DFT results

ordered Cd0.2Zn0.8Se (I-4m2) by r2SCAN meta-GGA → F_vib(50 K) 26 meV per atom, F_vib(100 K) 21 meV per atom, F_vib(298 K) -36 meV per atom, F_vib(600 K) -184 meV per atom, F_vib(1000 K) -440 meV per atom
CaBiF6 (R-3) by r2SCAN meta-GGA → F_vib(50 K) 39 meV per atom, F_vib(100 K) 35 meV per atom, F_vib(200 K) 16 meV per atom, F_vib(298 K) -12 meV per atom, F_vib(600 K) -140 meV per atom, F_vib(1000 K) -368 meV per atom
tri-α-PbO2-type ZnTa2O6 by r2SCAN meta-GGA → F_vib(50 K) 67 meV per atom, F_vib(100 K) 65 meV per atom, F_vib(200 K) 56 meV per atom, F_vib(298 K) 39 meV per atom, F_vib(600 K) -49 meV per atom, F_vib(1000 K) -220 meV per atom
Cs2PdI2Cl4 (I4/mmm) by r²SCAN+rVV10 → F_vib(50 K) 20 meV per atom, F_vib(100 K) 12 meV per atom, F_vib(200 K) -19 meV per atom, F_vib(298 K) -61 meV per atom, F_vib(600 K) -234 meV per atom, F_vib(1000 K) -523 meV per atom
Ti2Fe3Sb2 (R3m) by r2SCAN meta-GGA → F_vib(50 K) 37 meV per atom, F_vib(100 K) 35 meV per atom, F_vib(200 K) 21 meV per atom, F_vib(298 K) -3 meV per atom, F_vib(600 K) -119 meV per atom, F_vib(1000 K) -333 meV per atom
La2YScO6 (P21/c) by r2SCAN meta-GGA → F_vib(50 K) 54 meV per atom, F_vib(100 K) 52 meV per atom, F_vib(200 K) 41 meV per atom, F_vib(298 K) 21 meV per atom, F_vib(600 K) -78 meV per atom, F_vib(1000 K) -266 meV per atom
Sc4Ti3O12 (P1) by r2SCAN meta-GGA → F_vib(50 K) 72 meV per atom, F_vib(100 K) 71 meV per atom, F_vib(200 K) 64 meV per atom, F_vib(298 K) 51 meV per atom, F_vib(600 K) -25 meV per atom, F_vib(1000 K) -181 meV per atom
Cs2PdC2 (P-3m1) by r2SCAN meta-GGA → F_vib(50 K) 51 meV per atom, F_vib(100 K) 43 meV per atom, F_vib(200 K) 16 meV per atom, F_vib(298 K) -20 meV per atom, F_vib(600 K) -171 meV per atom, F_vib(1000 K) -426 meV per atom
La5O2NS4 (C2/m) by r2SCAN meta-GGA → F_vib(50 K) 39 meV per atom, F_vib(100 K) 36 meV per atom, F_vib(200 K) 20 meV per atom, F_vib(298 K) -6 meV per atom, F_vib(600 K) -127 meV per atom, F_vib(1000 K) -346 meV per atom
K3NdAs2S8 (C2/c) by r²SCAN+rVV10 → F_vib(50 K) 34 meV per atom, F_vib(100 K) 29 meV per atom, F_vib(200 K) 8 meV per atom, F_vib(298 K) -22 meV per atom, F_vib(600 K) -159 meV per atom, F_vib(1000 K) -400 meV per atom
TbNiGa2 (Cmcm) by r2SCAN meta-GGA → F_vib(50 K) 27 meV per atom, F_vib(100 K) 23 meV per atom, F_vib(200 K) 2 meV per atom, F_vib(298 K) -30 meV per atom, F_vib(600 K) -172 meV per atom, F_vib(1000 K) -420 meV per atom
CuSbAs2 (I-42d) by r²SCAN+rVV10 → F_vib(50 K) 27 meV per atom, F_vib(100 K) 22 meV per atom, F_vib(200 K) 0.0 meV per atom, F_vib(298 K) -33 meV per atom, F_vib(600 K) -179 meV per atom, F_vib(1000 K) -431 meV per atom